Simulation summary

Q: What does HSE give for F on O's site next to interstitial H in HfO2 [Pca21]?
A: The metastable transition level above valence band (-1/-2) is 5.05 eV and the metastable transition level below conduction band (-1/-2) is 1.04 eV.